Simulation summary

Compound	Symmetry	measured	Functional	Remark	Bulk/shear modulus ratio	Speed of sound (longitudinal) [km s⁻¹]	Speed of sound (transverse waves) [km s⁻¹]	Debye velocity [km s⁻¹]	T_Debye [K]	Minimum phonon thermal conductivity [W/m·K]
Ti2TaRu3	P4/mmm	-	r²SCAN	metallic, and in good metals electrons carry most of the heat	2.22	5.98	3.17	3.54	429	1.1
Ga2ScY2	C2/m	-	r²SCAN	metallic, and in good metals electrons carry most of the heat	1.69	4.86	2.79	3.10	319	0.69
Co2NbRu	P4/mmm	-	r²SCAN	metallic, and in good metals electrons carry most of the heat	1.81	6.09	3.43	3.82	481	1.3
h-thulium orthoferrite	-	TmFeO3 (Pnma): longitudinal speed of sound = 6.2 km/s (from domain-wall velocity anomaly), transverse speed of sound = 3450 m/s (from domain-wall velocity plateau)	r²SCAN+U	-	2.22	6.21	3.30	3.68	478	1.4
C10H6BrNO2	P-1	-	r²SCAN+rVV10	-	2.41	3.31	1.71	1.91	253	0.74
F6InV	P-31c	-	r²SCAN+U	-	1.33	4.26	2.61	2.88	364	0.95
KNdS4Si	P21	-	r²SCAN+rVV10	-	1.69	3.91	2.25	2.49	254	0.55
P10Si7Sr	P1	-	r²SCAN	-	1.61	6.30	3.67	4.07	444	1.0
CaGe4LaPd2	Amm2	-	r²SCAN	metallic, and in good metals electrons carry most of the heat	2.83	4.33	2.12	2.38	258	0.63
NaCHN4·H2O	Pmma	-	r²SCAN+rVV10	-	2.47	5.00	2.57	2.87	397	1.2
Fe8IrMo3	P3m1	-	r²SCAN	metallic, and in good metals electrons carry most of the heat	2.31	5.53	2.90	3.24	412	1.2
MgNb2S4	Pnnm	-	r²SCAN	-	1.54	6.28	3.71	4.11	466	1.1